Zn2CuCdO4 (space group P2/m); SCAN (remark: doubtful: it includes the strain energy of another functional's geometry); heat of formation: -1.16 eV/atom
BiLuPo3 (space group R3m); HSE06+D3; heat of formation: -0.68 eV/atom
YTeS (space group Cmcm); r²SCAN+rVV10; heat of formation: -1.73 eV/atom
AgI (space group Fm-3m); r²SCAN+rVV10; heat of formation: -0.26 eV/atom [measured: AgI (phase not stated): formation enthalpy -62 kJ/mol (298 K)]
Pt2Hg2CuO6 (space group C2/m); DFT (r2SCAN); heat of formation: -0.50 eV/atom
BaSr3Zr4O12 (space group Amm2); optB86b-vdW (remark: doubtful: it includes the strain energy of another functional's geometry); heat of formation: -3.57 eV/atom
TiHf2Te2 (space group I4/mmm); r²SCAN+D4; heat of formation: -0.70 eV/atom
LaRaCl4 (space group C2/c); r²SCAN+rVV10; heat of formation: -2.75 eV/atom
Mn2P (dimanganese phosphide) (space group P4/nmm); DFT (PBEsol) (remark: not the ground state); heat of formation: -0.50 eV/atom
Ag2F5 (space group C2/c); DFT (PBEsol); heat of formation: -1.04 eV/atom
SbGaF6 (space group R-3); revTPSS (remark: doubtful: it includes the strain energy of another functional's geometry); heat of formation: -2.40 eV/atom
Sr6Mn3FeO14 (space group Amm2); r²SCAN+U; heat of formation: -2.59 eV/atom
Cu3NbSe3Te (space group R3m); OFR2; heat of formation: -0.49 eV/atom
Rh2NiSb (space group I4/mmm); hybrid DFT (HSE06); heat of formation: -0.54 eV/atom
Sr(NO3)2 (strontium nitrate) (space group Pa-3); hybrid DFT (HSE06); heat of formation: -1.09 eV/atom [measured: formation enthalpy -975.6 kJ/mol (298 K)]
SrAs2O4 (space group C2); r²SCAN+rVV10; heat of formation: -2.00 eV/atom